At the PBE+D3(BJ) level, ordered Ge₀.₅Si₀.₅O₂ (No. 5) (-0.75% equibiaxial strain in (001)) (remark: doubtful) shows a hole eff. mass (directional harmonic avg.) of 3.247 mₑ.
According to DFT-PBE, GeSi₅ (No. 156) (-2% uniaxial deformation along [0001]) has a hole eff. mass (directional harmonic avg.) of 0.211 mₑ, a strain energy per atom of 4.583 meV atom⁻¹ and a tension-positive uniaxial stress of -3.486 GPa.
According to DFT (LDA), CsRbTeI₆ (No. 216) (+4.5% [001] uniaxial strain, lateral dimensions fixed) (remark: doubtful) has a hole eff. mass (directional harmonic avg.) of 0.696 mₑ.
According to vdW-DF-C09, AlB₃N₄ (No. 25) (remark: doubtful) has a hole eff. mass (directional harmonic avg.) of 1.163 mₑ.